| compound | space group | functional | result |
|---|---|---|---|
| tetragonal BaIr$_2$GaP | I4mm | DFT-r2SCAN | elastic shear modulus 52.5 GPa; elastic modulus (E) 129 GPa; Poisson's ratio 0.23; crystal density 9.97 g/cm³; bulk modulus under hydrostatic loading 67.9 GPa; universal elastic anisotropy index 1.5 |
| monoclinic Sc$_3$MgN | Pm | DFT-r2SCAN | elastic shear modulus 38.6 GPa; elastic modulus (E) 98.7 GPa; Poisson's ratio 0.28; crystal density 3.03 g/cm³; bulk modulus under hydrostatic loading 73.9 GPa; universal elastic anisotropy index 1.8 |
| FeInF6 | P-31c | r2SCAN+U | elastic shear modulus 31.9 GPa; elastic modulus (E) 77.4 GPa; Poisson's ratio 0.21; crystal density 4.51 g/cm³; bulk modulus under hydrostatic loading 41.7 GPa; universal elastic anisotropy index 1.7 |
| trigonal Ni$_3$Fe$_2$TeO$_9$ | P3c1 | r2SCAN+U | elastic shear modulus 82 GPa; elastic modulus (E) 214 GPa |
| monoclinic TbCOB | Cm | DFT-r2SCAN | elastic shear modulus 44.6 GPa; elastic modulus (E) 118 GPa; Poisson's ratio 0.32; crystal density 3.80 g/cm³; bulk modulus under hydrostatic loading 109 GPa; universal elastic anisotropy index 0.35 |
| ferrielectric copper indium thiophosphate | - | r2SCAN+rVV10 | elastic shear modulus 21 GPa; elastic modulus (E) 52 GPa |
| tetragonal HoTiGe | P4/nmm | DFT-r2SCAN | elastic shear modulus 61 GPa; elastic modulus (E) 151 GPa |
| orthorhombic KBeP | Pnma | DFT-r2SCAN | elastic shear modulus 15.6 GPa; elastic modulus (E) 39.9 GPa; Poisson's ratio 0.28; crystal density 1.93 g/cm³; bulk modulus under hydrostatic loading 27.2 GPa; universal elastic anisotropy index 5.7 |
| trigonal BiTiSbO$_6$ | P312 | DFT-r2SCAN | elastic shear modulus 66.5 GPa; elastic modulus (E) 174 GPa; Poisson's ratio 0.31; crystal density 6.70 g/cm³; bulk modulus under hydrostatic loading 143 GPa; universal elastic anisotropy index 0.74 |
| tetragonal RhCu$_6$Au | P4/mmm | DFT-r2SCAN | elastic shear modulus 54.1 GPa; elastic modulus (E) 147 GPa; Poisson's ratio 0.36; crystal density 11.2 g/cm³; bulk modulus under hydrostatic loading 174 GPa; universal elastic anisotropy index 1.5 |
| tetragonal YPt$_6$In | P4/mmm | DFT-r2SCAN | elastic shear modulus 70.9 GPa; elastic modulus (E) 190 GPa; Poisson's ratio 0.34; crystal density 17.1 g/cm³; bulk modulus under hydrostatic loading 201 GPa; universal elastic anisotropy index 0.28 |
| monoclinic Y$_2$IrGe | P2$_1$/m | DFT-r2SCAN | elastic shear modulus 30.5 GPa; elastic modulus (E) 82.8 GPa; Poisson's ratio 0.36; crystal density 8.20 g/cm³; bulk modulus under hydrostatic loading 93.8 GPa; universal elastic anisotropy index 1.7 |